{"formula": "Ge2ScGaTe5", "sg": "P3m1", "xc": "LDA", "volume of the unit cell [Å³]": 238.9, "number of atoms in the cell": 9}
{"formula": "TiMn2S6", "sg": "P-3m1, No. 164", "xc": "rVV10", "cell volume V [Å³]": 167.1, "number of atoms in the cell": 9, "volume per atom [Å³]": 18.56}
{"formula": "CaZn2P2", "sg": "P-3m1, No. 164", "xc": "PBEsol", "unit cell volume (5 atoms) [Å³]": 92.20}
{"formula": "In27As24S4", "sg": "R3, No. 146", "xc": "r²SCAN+rVV10", "unit-cell volume (hexagonal axes, Z = 3) [Å³]": 4660}
{"formula": "Zr2N2O", "sg": "P21/m", "xc": "r2SCAN", "volume of the unit cell (10 atoms) [Å³]": 127.9}
{"formula": "LiNi(SO4)(OH)", "sg": "P-1, No. 2", "xc": "r²SCAN+U", "unit cell volume [Å³]": 176.2, "number of formula units Z": 2}
{"formula": "SrCu2As2", "sg": "P4/nmm", "xc": "r2SCAN", "conventional cell volume [Å³]": 185.9, "number of formula units Z": 2}
{"formula": "aluminum arsenide (AlAs)", "sg": "Pa-3, No. 205", "xc": "GFN1-xTB (tight binding)", "unit cell volume [Å³]": 310.1, "number of atoms in the cell": 16}
{"formula": "iron (Fe)", "sg": "Fm-3m, No. 225", "xc": "PET-OMAD-S (machine-learned potential)", "unit cell volume (4 atoms) [Å³]": 39.44}
{"formula": "Au3ScCl6", "sg": "C2/m, No. 12", "xc": "r²SCAN+D4", "cell volume V [Å³]": 486.4, "number of formula units Z": 2}
{"formula": "GeSi3", "sg": "P2/m, No. 10", "xc": "GFN1-xTB (tight binding)", "unit cell volume [Å³]": 180.5, "number of formula units Z": 2}
{"formula": "Fe4RhPd4", "sg": "I4/mmm, No. 139", "xc": "PBEsol", "unit cell volume (Z = 2) [Å³]": 239.0}
{"formula": "V3(BO3)2", "sg": "R-3, No. 148", "xc": "HSE06", "volume of the conventional unit cell (hexagonal axes, Z = 3) [Å³]": 315.8}
{"formula": "trichromium silicide (Cr3Si)", "sg": "Fm-3m, No. 225", "xc": "PBEsol", "volume of the unit cell [Å³]": 179.4, "number of formula units Z": 4}
{"formula": "Cd2AsCl", "sg": "P3m1, No. 156", "xc": "MACE-MPA-0 (machine-learned potential)", "remark": "doubtful: it relaxed to a cell whose proportions differ from the given one's by over 8%", "volume of the unit cell (Z = 1) [Å³]": 127.6}
{"formula": "V6Cr3MoAl2", "sg": "I4mm, No. 107", "xc": "HSE06", "conventional cell volume [Å³]": 313.6, "number of formula units Z": 2, "volume per atom [Å³]": 13.07}
{"formula": "tantalum pentoxide (Ta2O5)", "sg": "I4/mmm, No. 139", "xc": "vdW-DF2", "cell volume [Å³]": 275.9, "number of atoms in the cell": 14}
{"formula": "Ba2CN2BrI", "sg": "Cm, No. 8", "xc": "PET-MAD-S 1.6 (machine-learned potential)", "volume of the unit cell [Å³]": 407.9, "number of atoms in the cell": 14, "volume per atom [Å³]": 29.13}
{"formula": "La2Pt3AuGa4", "sg": "P-4m2, No. 115", "xc": "r2SCAN", "unit cell volume (Z = 1) [Å³]": 198.8}
{"formula": "NbWSSe3", "sg": "P3m1, No. 156", "xc": "GFN1-xTB (tight binding)", "conventional cell volume (6 atoms) [Å³]": 107.0}
{"formula": "Sn4C", "sg": "P-3m1, No. 164", "xc": "r2SCAN", "volume of the conventional unit cell [Å³]": 2522, "number of formula units Z": 16}
{"formula": "Ti4NbGa3", "sg": "I4/mcm", "xc": "r2SCAN", "volume of the unit cell (32 atoms) [Å³]": 525.1}
{"formula": "IrNi6Cu3Ag2", "sg": "Immm", "xc": "r2SCAN", "remark": "doubtful", "conventional cell volume (24 atoms) [Å³]": 293.7}
{"formula": "K2TlAsBr6", "sg": "R3", "xc": "PBEsol", "cell volume (hexagonal axes) [Å³]": 1051, "number of atoms in the cell": 30}
{"formula": "LuSeF", "sg": "Cmcm, No. 63", "xc": "r²SCAN+D4", "unit-cell volume (12 atoms) [Å³]": 243.8, "volume per atom [Å³]": 20.32}
{"formula": "Nb3B4", "sg": "Immm, No. 71", "xc": "SevenNet-l3i5 (machine-learned potential)", "unit cell volume (14 atoms) [Å³]": 148.5}
{"formula": "calcium phosphide (Ca3P2)", "sg": "Ia-3, No. 206", "xc": "r2SCAN", "volume of the conventional unit cell (80 atoms) [Å³]": 2408}
{"formula": "GdNiGa", "sg": "P-62m, No. 189", "xc": "SevenNet-0 (machine-learned potential)", "conventional cell volume (Z = 3) [Å³]": 164.7}
{"formula": "MnFeF6", "sg": "I4/mmm, No. 139", "xc": "r²SCAN+U", "unit cell volume (Z = 2) [Å³]": 230.4, "volume per atom [Å³]": 14.40}
{"formula": "TiPd5In2", "sg": "I4/mmm, No. 139", "xc": "r2SCAN", "cell volume V (Z = 2) [Å³]": 257.1, "volume per atom [Å³]": 16.07}
{"formula": "Sc3PbB", "sg": "Pm-3m, No. 221", "xc": "r2SCAN", "conventional cell volume [Å³]": 101.9, "number of formula units Z": 1}
{"formula": "Mg4ZnIn3", "sg": "P4/mmm, No. 123", "xc": "r²SCAN+rVV10", "unit-cell volume [Å³]": 169.1, "number of atoms in the cell": 8}